DFT results

BaZrGeO5 [#15] was studied in r²SCAN (remark: elastically unstable), where its 44 component of the elastic stiffness tensor in Voigt notation equals -13.7 GPa, its 55 component of the elastic stiffness tensor in Voigt notation equals 73.1 GPa, its 66 component of the elastic stiffness tensor in Voigt notation equals 44.0 GPa, its 15 component of the elastic stiffness tensor in Voigt notation equals 47.1 GPa, its 25 component of the elastic stiffness tensor in Voigt notation equals 5.9 GPa and its 35 component of the elastic stiffness tensor in Voigt notation equals -20.2 GPa. Within r²SCAN, Fe2Al [I41/amd] (remark: elastically unstable) is found to have a 11 component of the elastic stiffness tensor in Voigt notation of 145 GPa, a 12 component of the elastic stiffness tensor in Voigt notation of 166 GPa, a 13 component of the elastic stiffness tensor in Voigt notation of 125 GPa, a 33 component of the elastic stiffness tensor in Voigt notation of 176 GPa, a 44 component of the elastic stiffness tensor in Voigt notation of 107 GPa and a 66 component of the elastic stiffness tensor in Voigt notation of 143 GPa. Sc5Sn3S [#193] was studied in r²SCAN, where its 11 component of the elastic stiffness tensor in Voigt notation equals 183 GPa, its 12 component of the elastic stiffness tensor in Voigt notation equals 48.9 GPa, its 13 component of the elastic stiffness tensor in Voigt notation equals 37.2 GPa, its 33 component of the elastic stiffness tensor in Voigt notation equals 141 GPa and its 44 component of the elastic stiffness tensor in Voigt notation equals 55.2 GPa. Sc4CSe2 [#65] was studied in r²SCAN, where its 11 component of the elastic stiffness tensor in Voigt notation equals 92.5 GPa, its 12 component of the elastic stiffness tensor in Voigt notation equals 41.9 GPa, its 13 component of the elastic stiffness tensor in Voigt notation equals 47.1 GPa, its 22 component of the elastic stiffness tensor in Voigt notation equals 150 GPa, its 23 component of the elastic stiffness tensor in Voigt notation equals 21.9 GPa and its 33 component of the elastic stiffness tensor in Voigt notation equals 167 GPa.